First-principles data

Crystal, Space group, Case, Method, Remark, Result
Au3AgC4N4S4, P1, -, r2SCAN meta-GGA, -, directionally averaged hole effective mass (harmonic mean) 1.112 m0; alloy formation enthalpy from the C2/c parent compounds AgCNS and AuCNS 1.204 meV atom⁻¹
Bi2Ni, C2/m, -, PET-OMAD-S (machine-learned potential), -, lowest zone-center optical phonon frequency (negative if imaginary) 54.51 cm^-1
SbO2F, Cc, interstitial oxygen (O_i), r2SCAN with HSE06 band edges, -, (2+/0) thermodynamic transition level above the valence band edge 1.82 eV; (2+/0) thermodynamic transition level below the conduction band edge 1.42 eV
Fe16Sc6Si7, I4/mmm, "double counting: fixed, bands: pbesol, kelvin: 600", PBEsol+DMFT at 600 K with a fixed double counting, -, magnetic-ion share of the DMFT DOS at the gap edge where that share is smaller (0 if gapless or if a wide band sets the gap) 0.00 %
CuGdO3, R-3c, -, "HSE06, on the structure from r2SCAN+U, of the electrons alone, at long wavelengths", -, optical birefringence 0.196; real part of the refractive index 3.081
Co2TlKCl6, C2/c, -, r2SCAN+U+rVV10, -, antiferromagnetic-to-paramagnetic transition temperature 6.4 K; MFA critical temperature T_c 42 K; Curie-Weiss temperature θ_CW -43 K
In2Ba3O5Cl2, I4/mmm, -, r2SCAN shifted to the HSE06 gap, -, energy at which direct absorption first reaches 1 per micrometre 3.87 eV; calculated onset–gap separation (E_onset − E_gap) 0.94 eV; energy at which direct absorption first reaches 10 per micrometre 5.13 eV; optical absorption coefficient for vertical transitions at a wavelength of 589 nm 0.00 per μm; ideal solar conversion efficiency of a 0.5 micron thick PV cell without phonon-assisted absorption 0.1 %
Ga3Al4N7, C2/m, "Hg substituting for Al (site 2 of 2), 1 in 16", DFT-LDA, doubtful: it includes the strain energy of another functional's geometry, substitution energy 8.40 eV
Y4ScIn5, P4/mmm, -, r2SCAN meta-GGA, -, bulk modulus K 63 GPa
beta-gallium monoselenide, -, "selenium-site phosphorus (P_Se), at the chemical potential limit most favorable to the defect", r2SCAN+rVV10 with HSE06 band edges, -, E_form (E_F at midgap) 0.61 eV
TiMgScB6, P6mm, -, r2SCAN meta-GGA, -, bulk modulus K 194 GPa
Cr3GaMg2S8, R-3m, -, r2SCAN and HSE06, -, high-frequency dielectric constant 6.44; ionic permittivity 4.09; real part of the refractive index 2.54; optical birefringence 0.072; electronic zero-frequency reflectivity R(0) 0.189; electronic polarizability α_e 40.9 Å³ per formula unit